According to r2SCAN+D3(BJ), Pt2PdSe6 (space group No. 163) has a cell volume per atom of 20.4 Å³ per atom.

According to r2SCAN meta-GGA, Ti2Pd5Cu (space group I4/mmm) has a reflectivity at 450 nm of 61 %, a reflectivity at 550 nm of 64 %, a reflectivity at 633 nm of 66 % and a reflectivity at 650 nm of 66 %.

At the HSE06 hybrid DFT level, AcOCl (space group No. 129) shows a high-frequency dielectric constant ε∞ of 3.67, an index of refraction of 1.92, a birefringence δ of 0.032, an electronic zero-frequency reflectivity R(0) of 0.099 and a clamped-ion polarisability of 7.28 Å³ per formula unit.

At the r2SCAN meta-GGA level, Nb2Co3Ga (space group P63/mmc) shows a magnitude of the Co quadrupole coupling constant of 23.2 MHz, a highest Co NQR frequency of 4.97 MHz, an EFG Vzz (Ga) of -0.29 ×10²¹ V/m², a quadrupole asymmetry parameter for gallium of 0.00, a magnitude of the Ga quadrupole coupling constant of 1.20 MHz and a highest Ga NQR frequency of 0.599 MHz.

According to HSE06 with spin–orbit coupling, the interface of In0.5625Ga0.4375P with AlAs0.5P0.5, strained to AlAs0.75P0.25 (001) has a conduction-band offset (second layer minus the first layer) of -0.213 eV, a valence-band offset (first layer minus the second layer) of 0.346 eV, a calculated bandgap of the first layer of 1.853 eV and a calculated bandgap of the second layer of 1.985 eV.

At the r2SCAN with spin–orbit coupling level, CaV2TeO8 (space group No. 12) shows a spin-orbit-induced spin splitting in the valence band of 0.00 meV, a spin-splitting parameter α of the valence band of 0.00 eV Å, a conduction-band spin splitting of 0.00 meV and a spin-splitting strength α in the conduction band of 0.00 eV Å.

According to DFT (PBEsol), Co2HfSi2 (space group No. 139) (+2% biaxial strain in the (110) plane, other dimensions held) has a minimum optical phonon frequency ω_min at the Γ point (imaginary modes negative) of 124.1 cm-1.

At the HISS level, the (11-20) face of NiAgCu2In2 (space group No. 156) (4.4 Å film) shows a calculated energy gap of 0.00 eV.

At the r2SCAN+rVV10 level, Ra2OBrF (space group P3m1) shows an EFG Vzz (O) of -1.39 ×10²¹ V/m², a quadrupole asymmetry parameter for oxygen of 0.00, a magnitude of the O quadrupole coupling constant of 0.863 MHz, a highest O NQR frequency of 0.259 MHz, an EFG Vzz (Br) of 3.05 ×10²¹ V/m² and a quadrupole asymmetry parameter for bromine of 0.00.

At the DFT (PBEsol) level, the (11-20) face of CaIn2Ge2 (space group No. 164) (8.9 Å film) (remark: doubtful) shows a WF of 3.89 eV.

According to r2SCAN meta-GGA, the (110) face of SrSn (space group No. 63) (top layer Sr, then Sn) has a Δz of surface Sr (positive away from the slab center) of -0.24 Å.

At the r2SCAN meta-GGA level, the 193Ir Mössbauer spectrum of MoFeIr6 (space group P4/mmm) shows a mean isomer shift δ with respect to metallic iridium of 0.46 mm/s.